Calculated properties

| Compound | Symmetry | Method | Result |
|---|---|---|---|
| orthorhombic NbTiLaO6 | Pna2_1 | r²SCAN | upper bound on the polarization switching barrier 50.2 meV atom⁻¹; polar double-well depth (upper bound) 50.2 meV atom⁻¹; upper bound on the theoretical polarization switching field 118 MV/cm; energy difference ΔE (non-polar reference minus polar structure) 50.2 meV atom⁻¹ |
| CuZnW2O8 | P1 | r²SCAN | upper bound on the polarization switching barrier 256 meV atom⁻¹; polar double-well depth (upper bound) 98.9 meV atom⁻¹; upper bound on the theoretical polarization switching field 147 MV/cm; energy difference ΔE (non-polar reference minus polar structure) 98.9 meV atom⁻¹ |
| La3VO6 | Cmc21 | r2SCAN+U | upper bound on the polarization switching barrier 278 meV atom⁻¹ |